Simulation summary

According to DFT-PBEsol, Pb3Se4 (Pbam) (remark: doubtful: it relaxed to a cell whose proportions differ from the given one's by over 8%) has a unit cell volume of 391.9 Å³ and a number of atoms in the cell of 14.

According to DFT-PBEsol, Ti2BP (P63/mmc) has a unit cell volume (Z = 2) of 104.5 Å³ and a volume per atom of 13.06 Å³.

According to DFT-r2SCAN, PaTcO5 (C2/c) has a unit cell volume (28 atoms) of 382.8 Å³.

According to DFT-r2SCAN, VNa3S4 (I-43m) has a unit cell volume of 347.0 Å³, a number of formula units Z of 2 and a volume per atom of 21.69 Å³.

At the Stillinger-Weber (force field) level, HgCdS2 (P-4m2) shows a unit cell volume of 99.94 Å³ and a number of formula units Z of 1.

At the EAM (force field) level, AlCuNi (P3m1) (remark: doubtful: it relaxed to a cell whose proportions differ from the given one's by over 8%) shows a unit cell volume (6 atoms) of 77.76 Å³.

At the DFT-HSE06 level, CuAsTe (Pnma) shows a unit cell volume of 300.4 Å³ and a number of atoms in the cell of 12.

At the vdW-DF-cx level, GaFeGe (F-43m) shows a unit cell volume of 179.4 Å³ and a number of atoms in the cell of 12.

At the PET-OMAD-S (machine-learned potential) level, stage-1 RbC8 shows a unit cell volume (Z = 8) of 950.1 Å³.

According to DFT-r2SCAN, AlWMo2 (P4/mmm) has a unit cell volume (Z = 1) of 62.04 Å³.

At the WC level, Sb2GaP3 (P-6m2) shows a unit cell volume (6 atoms) of 151.1 Å³.

According to PBE+U, V3Fe4NaO12 (P-1) has a unit cell volume of 210.6 Å³ and a number of atoms in the cell of 20.

At the vdW-DF2 level, Au2AlBSe4 (I-4) shows a unit cell volume (16 atoms) of 393.2 Å³ and a volume per atom of 24.57 Å³.

According to DFT-PBEsol, Al3P2As (Imm2) has a unit cell volume (12 atoms) of 254.9 Å³.

At the DFT-PBEsol level, CdRu3Ta8 (P4/mmm) shows a unit cell volume of 201.2 Å³ and a number of formula units Z of 1.

According to MACE-MPA-0 (machine-learned potential), NbV3Li2O8 (R-3m) has a unit cell volume (hexagonal axes) of 480.6 Å³ and a number of atoms in the cell of 42.

At the DFT-PBE level, AlGa3In4N8 (P-4) shows a unit cell volume of 217.9 Å³ and a number of formula units Z of 1.

According to DFT-r2SCAN, NiZn2CuS4 (I-42m) has a unit cell volume of 294.1 Å³ and a number of atoms in the cell of 16.

According to DFT-r2SCAN, BaTeO3 (P2_1/m) has a unit cell volume (10 atoms) of 187.7 Å³.

At the DFT-PBEsol level, TiHfAl4O10 (Amm2) shows a unit cell volume of 339.3 Å³ and a number of formula units Z of 2.

At the MACE-MPA-0 (machine-learned potential) level, CuUSb2 (P4/nmm) shows a unit cell volume (Z = 2) of 180.7 Å³.

According to PET-MAD-S 1.6 (machine-learned potential), In4SbAs3 (P-43m) has a unit cell volume (8 atoms) of 239.8 Å³.

At the DFT-PBEsol level, WMoRuCo (Pmm2) shows a unit cell volume of 54.46 Å³ and a number of formula units Z of 1.

At the DFT-r2SCAN level, Al2Pd3 (I4/mmm) shows a unit cell volume of 143.0 Å³, a number of atoms in the cell of 10 and a volume per atom of 14.30 Å³.